La$_{12}$ZnAl$_{3}$ in #123
functional: r²SCAN
electronic density of states at the Fermi level N(E$_{F}$): 1.24 per eV per atom

Sc5Mg4Rh in P4/mmm
functional: r²SCAN
electronic density of states at the Fermi level N(E$_{F}$): 0.83 per eV per atom